Computed values

formula  space group  theory  remark  logarithmic volume derivative of the magnetic moment  bulk modulus −V(∂P/∂V) [GPa]
TiNaSe2  No. 166  DFT (r2SCAN)  -  0.27  51.2
W17O47  P2/m  r²SCAN+U  -  -0.04  174
PdF3  P321  DFT (r2SCAN)  -  -1.70  16.0
PdIr3Y4  No. 123  DFT (r2SCAN)  -  5.77  127
Zr3Sc2  No. 166  DFT (r2SCAN)  -  1.88  71.1
Al3Fe4Ta  No. 123  DFT (r2SCAN)  -  2.06  151
Ga2Zr2Hf  No. 127  DFT (r2SCAN)  -  4.85  121
VMnS4  No. 10  r²SCAN+rVV10  -  0.15  31.7
Ag5Cl5F2  C2/m  DFT (r2SCAN)  -  0.73  24.3
CuIrMg  No. 74  DFT (r2SCAN)  -  1.95  153
CdNi4Dy  No. 216  DFT (r2SCAN)  4f moments left out  5.44  146
GdVO3  P-1  r²SCAN+U  -  0.07  159
Zr4CoRh3  Pm  DFT (r2SCAN)  -  6.50  151
TiLuSi  No. 129  DFT (r2SCAN)  -  0.75  101
VGe2  No. 70  DFT (r2SCAN)  -  5.67  129
PtCe  No. 63  DFT (r2SCAN)  -  1.45  84.4
Ni3MnNb2  No. 194  DFT (r2SCAN)  -  1.46  196
YbMn2O5  Pbam  r²SCAN+U  -  0.23  168
Ga2Sr5Ge  No. 140  DFT (r2SCAN)  -  -0.26  28.1
CuMnHfSe4  Imma  DFT (r2SCAN)  -  0.53  69.7
GaCuHfSc  No. 216  DFT (r2SCAN)  -  0.66  112
Cr2LaB6  No. 71  DFT (r2SCAN)  -  4.65  191
RhCa2O4  No. 65  DFT (r2SCAN)  -  0.11  107
SrMn3Al9  C2/m  DFT (r2SCAN)  -  1.23  77.6